DFT results

Crystal	Symmetry	Method	Remark	Result
triclinic Rb₂PuI₆	P1̄, no. 2	r2SCAN+rVV10	-	cell volume 394.1 Å³; number of formula units Z 1
rhombohedral In₆GaSb₇	R3, no. 146	MACE-MPA-0 (machine-learned potential)	-	cell volume (hexagonal axes) 1474 Å³; number of atoms in the cell 42
CdZn4Se2Te3	R3m	HSE06 hybrid DFT	-	cell volume (hexagonal axes) 834.3 Å³; number of atoms in the cell 30; volume per atom 27.81 Å³
cubic Ni₂NbAl	Fm3̄m, no. 225	DFT-LDA	-	cell volume (16 atoms) 202.7 Å³; volume per atom 12.67 Å³
trigonal In₄C₆Te₅	P3̄m1, no. 164	r2SCAN+rVV10	-	cell volume 357.6 Å³; number of atoms in the cell 15
monoclinic Ca₂CoTeO₆	P2₁/c, no. 14	r2SCAN+U	-	cell volume (Z = 2) 235.8 Å³; volume per atom 11.79 Å³
Ta3VC2	Pm	GGA-PBEsol	-	cell volume 77.59 Å³; number of formula units Z 1
tetragonal Li₂TaNbO₆	P4/mmm, no. 123	r2SCAN meta-GGA	-	cell volume 121.5 Å³; number of atoms in the cell 10
GaCl	C2/m	PET-OMAD-S+D3(BJ) (machine-learned potential)	-	cell volume 202.5 Å³; number of atoms in the cell 8
WC	I41/amd	GGA-PBEsol	-	cell volume 177.0 Å³; number of atoms in the cell 16
hexagonal InSe	P6₃/mmc, no. 194	GGA-PBEsol	-	cell volume (4 atoms) 98.73 Å³
rhombohedral MnSnF₆	R3̄, no. 148	GGA-PBEsol	not the ground state; doubtful: two programs disagree under PBEsol	cell volume (hexagonal axes, Z = 3) 367.3 Å³